DFT results

| Crystal | Symmetry | Method | Result |
|---|---|---|---|
| zinc aluminum chromium selenide Zn2AlCr3Se8 | R-3m, rhombohedral | r²SCAN | d_NN(Zn–Se) 2.45 Å; d_NN(Al–Se) 2.54 Å; d_NN(Cr–Se) 2.54 Å |
| Bi2Te3-type In2Te3 | R-3m, rhombohedral | r2SCAN+rVV10 | d_NN(In–Te) 2.88 Å |